{"compound": "Zn2Cd3SSe4", "space_group": "Imm2", "method": "DSH", "calculated band gap [eV]": 2.39}
{"compound": "Sr2Ru2CP2", "space_group": "C2/m", "method": "r²SCAN", "shear modulus [GPa]": 48.5, "Young's modulus (Y) [GPa]": 123, "Poisson coefficient": 0.27, "density [g cm⁻³]": 5.64, "bulk modulus of elasticity [GPa]": 88.3, "universal anisotropic index": 0.64}